NiIrZn2 (P4/mmm) by r2SCAN → energy above the hull (EAH) 0.0 meV/atom, cohesive energy of the solid 3.94 eV atom⁻¹, Fermi-level density of states 0.30 per eV per atom, bare Sommerfeld coefficient 2.80 mJ/(mol K²), crystal density 12.49 g cm⁻³, formation energy with SOC -0.246 eV atom⁻¹
Sc6BTe5 (#12) by r2SCAN → energy above the hull (EAH) 0.0 meV/atom, cohesive energy of the solid 4.71 eV atom⁻¹, Fermi-level density of states 0.23 per eV per atom, bare Sommerfeld coefficient 6.6 mJ/(mol K²), crystal density 5.27 g cm⁻³, formation energy with SOC -1.231 eV atom⁻¹
SrAu2GaSn (#129) by r2SCAN → energy above the hull (EAH) 0.0 meV/atom, cohesive energy of the solid 3.56 eV atom⁻¹, Fermi-level density of states 0.42 per eV per atom, bare Sommerfeld coefficient 4.90 mJ/(mol K²), crystal density 9.59 g cm⁻³, formation energy with SOC -0.626 eV atom⁻¹
LaAg2Al3 (#191) by r2SCAN → energy above the hull (EAH) 0.0 meV/atom, cohesive energy of the solid 3.82 eV atom⁻¹, Fermi-level density of states 0.29 per eV per atom, bare Sommerfeld coefficient 4.08 mJ/(mol K²), crystal density 6.07 g cm⁻³
CrB-type ThPt by r2SCAN → energy above the hull (EAH) 0.0 meV/atom, cohesive energy of the solid 7.12 eV atom⁻¹, Fermi-level density of states 0.61 per eV per atom, bare Sommerfeld coefficient 2.88 mJ/(mol K²), crystal density 14.37 g cm⁻³, formation energy with SOC -1.311 eV atom⁻¹
Ni6BP2 (#189) by r2SCAN → energy above the hull (EAH) 0.0 meV/atom, cohesive energy of the solid 5.01 eV atom⁻¹, Fermi-level density of states 0.22 per eV per atom, bare Sommerfeld coefficient 4.59 mJ/(mol K²), crystal density 7.86 g cm⁻³
Zr2Zn3Ga3 (#47) by r2SCAN → energy above the hull (EAH) 0.0 meV/atom, cohesive energy of the solid 3.55 eV atom⁻¹, Fermi-level density of states 0.23 per eV per atom, bare Sommerfeld coefficient 4.40 mJ/(mol K²), crystal density 7.43 g cm⁻³
TiRu5Ga4 (#123) by r2SCAN → energy above the hull (EAH) 40 meV/atom, cohesive energy of the solid 5.21 eV atom⁻¹, Fermi-level density of states 0.72 per eV per atom, bare Sommerfeld coefficient 16.9 mJ/(mol K²), crystal density 10.11 g cm⁻³
MnAu5Ga (Cmcm) by r2SCAN → energy above the hull (EAH) 52 meV/atom, cohesive energy of the solid 3.47 eV atom⁻¹, Fermi-level density of states 0.30 per eV per atom, bare Sommerfeld coefficient 4.90 mJ/(mol K²), crystal density 14.86 g cm⁻³, formation energy with SOC -0.160 eV atom⁻¹
Sc2Mn12P7 (#174) by r2SCAN → energy above the hull (EAH) 3 meV/atom, cohesive energy of the solid 4.10 eV atom⁻¹, Fermi-level density of states 0.46 per eV per atom, bare Sommerfeld coefficient 22.9 mJ/(mol K²), crystal density 5.85 g cm⁻³
La2Ir3Ga (#166) by r2SCAN → energy above the hull (EAH) 16 meV/atom, cohesive energy of the solid 6.15 eV atom⁻¹, Fermi-level density of states 0.39 per eV per atom, bare Sommerfeld coefficient 5.52 mJ/(mol K²), crystal density 13.36 g cm⁻³, formation energy with SOC -0.786 eV atom⁻¹
BaCuAgSn2 (I-4m2) by r2SCAN → energy above the hull (EAH) 52 meV/atom, cohesive energy of the solid 3.44 eV atom⁻¹, Fermi-level density of states 0.37 per eV per atom, bare Sommerfeld coefficient 4.30 mJ/(mol K²), crystal density 7.10 g cm⁻³, formation energy with SOC -0.374 eV atom⁻¹